Calculated properties

1. monoclinic RbWOBr$_{4}$ (C2/m, #12): r²SCAN+U+rVV10 shear modulus of elasticity 18.6 GPa, modulus of elasticity 45.4 GPa, ν 0.22, calculated density 5.23 g/cm3, K 17.1 GPa, universal elastic anisotropy index 5.8
2. monoclinic In$_{2}$Sn$_{2}$Se$_{5}$ (C2/m, #12): r²SCAN+rVV10 slope of E$_{g}$ versus pressure -98.6 meV/GPa, calculated derivative of the band gap with respect to ln V 2.31 eV, calculated dE_g^dir/d ln V 2.31 eV, K 23.4 GPa
3. tetragonal TaPd$_{9}$In$_{2}$ (P4/mmm, #123), neutral indium vacancy ($\mathrm{V_{In}}$), In-rich: r2SCAN formation energy before relaxation 3.45 eV, change in total magnetic moment 0.0 μB
4. tetragonal CoPtCu (P4/nmm, #129): r2SCAN principal component of the electric field gradient at the cobalt site 1.77 ×10²¹ V/m², asymmetry parameter of the electric field gradient at Co 0.00, Co quadrupolar coupling magnitude 17.9 MHz, highest Co NQR frequency 3.84 MHz, principal component of the electric field gradient at the copper site 0.06 ×10²¹ V/m², asymmetry parameter of the electric field gradient at Cu 0.00